Au4Zn2Sn3 (C2/m) | r2SCAN | L* 89 | redness (a*) 1 | CIELAB b* (+ yellow, − blue) 0.00 | colour coordinate C* (CIELAB) 1
AmP (Fm-3m) | r2SCAN | L* 62 | redness (a*) 5 | CIELAB b* (+ yellow, − blue) 1 | colour coordinate C* (CIELAB) 5
SrMg2PtSi (I4mm) | r2SCAN | L* 80 | redness (a*) -2 | CIELAB b* (+ yellow, − blue) 0.00 | colour coordinate C* (CIELAB) 2
Ti3AgC (Pm-3m) | r2SCAN | L* 80 | redness (a*) 0.00 | CIELAB b* (+ yellow, − blue) 2 | colour coordinate C* (CIELAB) 2
Sr2CaMg5 (I4/mmm) | r2SCAN | L* 85 | redness (a*) -1 | CIELAB b* (+ yellow, − blue) 1 | colour coordinate C* (CIELAB) 1
Ba2Cu12Zn5 (R-3m) | r2SCAN | L* 87 | redness (a*) 3 | CIELAB b* (+ yellow, − blue) 9 | colour coordinate C* (CIELAB) 9
Y2RhSn (P2_1/m) | r2SCAN | L* 76 | redness (a*) 3 | CIELAB b* (+ yellow, − blue) 7 | colour coordinate C* (CIELAB) 8
InSnSe (I4/mmm) | r2SCAN+rVV10 | L* 82 | redness (a*) -3 | CIELAB b* (+ yellow, − blue) 7 | colour coordinate C* (CIELAB) 8
BaAg2Sn (R-3m) | r2SCAN | L* 78 | redness (a*) 7 | CIELAB b* (+ yellow, − blue) 10 | colour coordinate C* (CIELAB) 13
KB6 (Pm-3m) | r2SCAN | L* 45 | redness (a*) 70 | CIELAB b* (+ yellow, − blue) 15 | colour coordinate C* (CIELAB) 71
Ca2Zn7Al (P-4m2) | r2SCAN | L* 87 | redness (a*) -6 | CIELAB b* (+ yellow, − blue) 13 | colour coordinate C* (CIELAB) 14
Y5Co2B6 (R-3m) | r2SCAN | L* 76 | redness (a*) -1 | CIELAB b* (+ yellow, − blue) -3 | colour coordinate C* (CIELAB) 3
ZrAl3-type MgPd3 | r2SCAN | L* 83 | redness (a*) 1 | CIELAB b* (+ yellow, − blue) 2 | colour coordinate C* (CIELAB) 2
Au2GeSb (Pmmn) | r2SCAN | L* 89 | redness (a*) -1 | CIELAB b* (+ yellow, − blue) 5 | colour coordinate C* (CIELAB) 5
YScIr4 (F-43m) | r2SCAN | L* 87 | redness (a*) 1 | CIELAB b* (+ yellow, − blue) -2 | colour coordinate C* (CIELAB) 3
LaPd4ZnAl2 (R-3m) | r2SCAN | L* 83 | redness (a*) 6 | CIELAB b* (+ yellow, − blue) 13 | colour coordinate C* (CIELAB) 14
CaNi2Si2 (P4/nmm) | r2SCAN | L* 80 | redness (a*) 3 | CIELAB b* (+ yellow, − blue) 10 | colour coordinate C* (CIELAB) 11
Ba2Ge2Bi (Cmmm) | r2SCAN+rVV10 | L* 70 | redness (a*) -1 | CIELAB b* (+ yellow, − blue) -4 | colour coordinate C* (CIELAB) 4
Ni9Sn2Sb (P4/mmm) | r2SCAN | L* 83 | redness (a*) 0.00 | CIELAB b* (+ yellow, − blue) 13 | colour coordinate C* (CIELAB) 13
B2 HoMg | r2SCAN | L* 79 | redness (a*) 2 | CIELAB b* (+ yellow, − blue) -1 | colour coordinate C* (CIELAB) 2
TaWAl2 (Pm) | r2SCAN | L* 78 | redness (a*) -1 | CIELAB b* (+ yellow, − blue) 3 | colour coordinate C* (CIELAB) 3
Sn5Te4S (I4/mmm) | r2SCAN+rVV10 | L* 87 | redness (a*) 1 | CIELAB b* (+ yellow, − blue) 2 | colour coordinate C* (CIELAB) 2
VWIr6 (P4/mmm) | r2SCAN | L* 84 | redness (a*) 1 | CIELAB b* (+ yellow, − blue) -1 | colour coordinate C* (CIELAB) 2
NdCuGa3 (I4mm) | r2SCAN | L* 82 | redness (a*) 0.00 | CIELAB b* (+ yellow, − blue) 2 | colour coordinate C* (CIELAB) 2
RhGeO4 (I4_1md) | r2SCAN | L* 53 | redness (a*) -3 | CIELAB b* (+ yellow, − blue) 0.00 | colour coordinate C* (CIELAB) 3
HfCoAl3 (Pnma) | r2SCAN | L* 73 | redness (a*) 3 | CIELAB b* (+ yellow, − blue) -4 | colour coordinate C* (CIELAB) 5
Ca2Pt2ZnSn3 (Cm) | r2SCAN | L* 76 | redness (a*) 3 | CIELAB b* (+ yellow, − blue) -1 | colour coordinate C* (CIELAB) 3
La4SiAs2Se (P2/m) | r2SCAN+rVV10 | L* 61 | redness (a*) 3 | CIELAB b* (+ yellow, − blue) -3 | colour coordinate C* (CIELAB) 4
LaSc4S6 (Cmcm) | r2SCAN | L* 40 | redness (a*) 22 | CIELAB b* (+ yellow, − blue) -11 | colour coordinate C* (CIELAB) 25
NbPd8Cu2 (C2/m) | r2SCAN | L* 85 | redness (a*) 1 | CIELAB b* (+ yellow, − blue) 3 | colour coordinate C* (CIELAB) 3
Hf3Ti4As4 (Immm) | r2SCAN | L* 77 | redness (a*) -1 | CIELAB b* (+ yellow, − blue) 3 | colour coordinate C* (CIELAB) 3
W3Cr2 (P4/mmm) | r2SCAN | L* 80 | redness (a*) 0.00 | CIELAB b* (+ yellow, − blue) -1 | colour coordinate C* (CIELAB) 1